Task: estimate the r²SCAN+SOC result for a Ti-on-Si substitution in CsCl-type RuSi (Pm-3m) (1 of 16 replaced).
Answer: density of states within about 0.4 eV of the Fermi level 0.149 states/eV per atom

Task: estimate the r²SCAN+U result for CoW(PO4)2 (P2_1/m).
Answer: mean Bader basin volume (Co) 9.9 Å³, mean Bader basin volume (W) 11.7 Å³, mean Bader basin volume (P) 2.8 Å³ and mean Bader basin volume (O) 14.4 Å³

Task: estimate the r2SCAN result for Hf2FePtBi2 (I-42d) (for T = 600 K).
Answer: frequency below which heat is carried in 100 nm grains (50%) 54 cm-1 and frequency below which heat is carried in 100 nm grains (90%) 117 cm-1

Q: What does r2SCAN give for CeBePuN3 (P2_1/m)?
A: The resistivity times mean free path along worst axis is 105 ×10⁻¹⁶ Ω m² and the spin polarisation of current is 73 %.

Q: What does r²SCAN+rVV10 give for Cs5Br2Cl3 (C2/m)?
A: The electrons per atom (filled shells, Cs 5p) is 6.0, the band centre from the valence band top (filled shells, Cs 5p) is -6.18 eV, the electrons per atom (filled shells, Br 4p) is 5.8, the band centre from the valence band top (filled shells, Br 4p) is -0.27 eV, the electrons per atom (filled shells, Cl 3p) is 5.8 and the band centre from the valence band top (filled shells, Cl 3p) is -0.39 eV.

Q: What does r2SCAN give for MgNiPdAl (F-43m)?
A: The bulk modulus is 135 GPa.

Task: estimate the r²SCAN+SOC result for electrons in La2B4O9 (P-1) (remark: The electrons are so heavy that they may hop rather than move in bands, which the calculation assumes).
Answer: Seebeck coefficient at 300 K (doping 1e+18 per cm³) -785 μV/K, Seebeck coefficient at 300 K (doping 1e+19 per cm³) -587 μV/K, Seebeck coefficient at 300 K (doping 1e+20 per cm³) -388 μV/K and Seebeck coefficient at 300 K (doping 1e+21 per cm³) -185 μV/K

Task: estimate the r2SCAN result for Pu3Au4Zn2 (C2/m).
Answer: electrons per atom (filled shells, Zn 3d) 9.9 and band centre from the Fermi level (filled shells, Zn 3d) -7.50 eV

Q: What does HSE06 give for Y6Rh2Al5SnGe4 (Amm2)?
A: The formation energy is -1.0 eV/atom.

Q: What does r2SCAN give for Mo2Si (332) (I4/mcm)?
A: The work function is 4.4 eV.

Q: What does r2SCAN give for Ca2LaNi6Zn9 (P6/mmm)?
A: The interband ε2 (0.5 eV) is 83, the interband ε2 (0.75 eV) is 45, the interband ε2 (1 eV) is 29, the interband ε2 (1.25 eV) is 21, the interband ε2 (1.5 eV) is 17 and the interband ε2 (2 eV) is 17.

Q: What does r²SCAN+rVV10 give for KCdBr2F (P2_1/m)?
A: The volume is 27 Å³/atom.

Q: What does r2SCAN give for CaCuGe3 (P2/m)?
A: The resistivity times mean free path along worst axis is 56.6 ×10⁻¹⁶ Ω m².

Q: What does r2SCAN give for SrBePF (P4/nmm)?
A: The mean Bader charge (Sr) is 1.60 e, the mean Bader charge (Be) is 1.61 e, the mean Bader charge (P) is -2.35 e and the mean Bader charge (F) is -0.85 e.

Task: estimate the r2SCAN result for Cs3AgF7 (P4/mbm).
Answer: mean Bader charge (Cs) 0.93 e, mean Bader charge (Ag) 1.76 e and mean Bader charge (F) -0.65 e

Q: What does r²SCAN+rVV10 with HSE06 band edges give for a Nb3Si(100) contact to Sr3BiN(100) (remark: this method failed a lab check: a barrier's change between two metals on one substrate)?
A: The electron barrier is 0.363 eV.

Task: estimate the r2SCAN result for TiPd2Au (P4/mmm).
Answer: electrons per atom (filled shells, Ti 3d) 2.7, band centre from the Fermi level (filled shells, Ti 3d) -2.58 eV, electrons per atom (filled shells, Pd 4d) 9.3, band centre from the Fermi level (filled shells, Pd 4d) -3.47 eV, electrons per atom (filled shells, Au 5d) 9.7 and band centre from the Fermi level (filled shells, Au 5d) -4.70 eV

Task: estimate the r2SCAN result for Al2O3/La2O3-doped SiO2 glass (20.4 mol% Al2O3 and 3.1 mol% La2O3) (remark: a learned potential made the glass).
Answer: formation energy -3.000 eV/atom

Q: What does r2SCAN give for Sc3AgGa2 (P-3m1)?
A: The states at the Fermi level per eV per atom of its element (Sc 3d) is 0.93, the states at the Fermi level per eV per atom of its element (Ag 4d) is 0.10, the states at the Fermi level per eV per atom of its element (Ga 4s) is 0.024 and the states at the Fermi level per eV per atom of its element (Ga 4p) is 0.24.

Task: estimate the r²SCAN+U+rVV10 result for Ra2MnCl6 (P2_1/c) (for T = 300 K).
Answer: cubic forces at classical thermal displacements percent of harmonic 24, four phonon percent of heat carrying phonons scattering 10 and tunnelling percent of conductivity 18

Q: What does r2SCAN give for Au6GaSn2 (C2/m)?
A: The calculated band gap with spin-orbit coupling is 0.00 eV.

Task: estimate the rev-vdW-DF2 result for La2Ni2Ga (Cmmm).
Answer: density of states within about 0.4 eV of the Fermi level 0.774 states/eV per atom

Task: estimate the r2SCAN result for MgPdCuBi (F-43m).
Answer: volume 18 Å³/atom

Q: What does HSE06 give for a Eu-on-Ta substitution in Ta0.2857O0.7143 glass (remark: this method failed its lab check; a learned potential made the glass)?
A: The standard deviation over sites of the transition level above valence band (0/-1) is 0.39 eV, the standard deviation over sites of the transition level above valence band (-1/-2) is 0.50 eV, the standard deviation over sites of the transition level above valence band (-2/-3) is 0.26 eV and the standard deviation over sites of the transition level above valence band (0/-2) is 0.37 eV.

Task: estimate the r2SCAN result for MgLaPt (P4/nmm).
Answer: volume 24 Å³/atom

Q: What does r2SCAN give for LiAuSb (F-43m)?
A: The wavelength (dip in reflectance) is 500 nm and the reflectance (dip in reflectance) is 7 %.

Q: What does r²SCAN+D3(BJ) give for CN6O (Pnma) (at 3 GPa)?
A: The longest distance from O to its first shell of neighbours is 1.216 Å and the change in volume is -12.92 %.

Task: estimate the r²SCAN+rVV10 with HSE06 band edges result for a Ga-site vacancy in defect chalcopyrite ZnGa2Te4 (site multiplicity 2, Wyckoff letter b, coordinates 0, 0, 0.5).
Answer: emission width at 300 K (electron capture at charge -2) 0.23 eV

Task: estimate the r2SCAN result for TiTaGaAl (Pmmm).
Answer: lowest optical phonon at the zone centre (negative if imaginary) 152.4 cm⁻¹

Task: estimate the r²SCAN+U result for wolframite-type MnMoO4 (for T = 600 K).
Answer: frequency below which heat is carried (50%) 87 cm-1 and frequency below which heat is carried (90%) 336 cm-1

Q: What does r2SCAN give for MgInSiN3 (P6_1)?
A: The magnetic moment is 0.0 μB/atom.

Task: estimate the r²SCAN+rVV10 result for CrOsO4 (I41md).
Answer: magnetic moment 0.0 μB/atom